formula; space group; case; method; remark; result
Y6HfTcSi8O28; P1; (101) surface; DFT (r2SCAN); may be polar; surface energy γ 1.16 J m-2
Mg10NbV5O16; Cm; -; r2SCAN+U; -; net magnetization 0.00 μB per atom
BaGa2GeSe6; P1; -; r2SCAN+rVV10 and r2SCAN; signs depend on the cell's orientation; "e21 coefficient -0.01 C m⁻²; e22 coefficient -0.31 C m⁻²; e23 coefficient -0.14 C m⁻²; e24 coefficient -0.09 C m⁻²; e25 coefficient -0.19 C m⁻²; e26 coefficient -0.11 C m⁻²"
FeSnPb2O6; R-3; R-3 order with 100% unlike pairs; r2SCAN+rVV10; -; "mean density of states in a window of roughly ±0.4 eV centred on E_F 0.212 states/eV per atom; spin polarisation near the Fermi level 98.76 %; largest atomic spin magnetic moment 3.462 μB; ΔE vs. R3 order -0.280 meV/atom"
AcGeIrO6; P-31c; -; DFT (r2SCAN); -; ab-plane effective electron mass 27 m_0
TbRh2Ge2; I4/mmm, no. 139; -; DFT (r2SCAN); -; "Rh-site V_zz -1.91 ×10²¹ V/m²; EFG asymmetry parameter η at the Rh site 0.00; Ge-site V_zz 3.91 ×10²¹ V/m²; EFG asymmetry parameter η at the Ge site 0.00; magnitude of the Ge quadrupole coupling constant 18.5 MHz; highest pure quadrupole resonance frequency of germanium 3.09 MHz"
Y5Bi4Te; I4/m, no. 87; -; r2SCAN+rVV10; -; enthalpy of formation -1.25 eV atom⁻¹
Ho5Tl3; I4/mcm; -; DFT (r2SCAN); -; "modulus of rigidity 36.7 GPa; elastic modulus 91.9 GPa; Poisson's ratio 0.25; ρ_calc 10.6 g/cm³; inverse volume compressibility 60.0 GPa; universal anisotropy index A^U 1.1"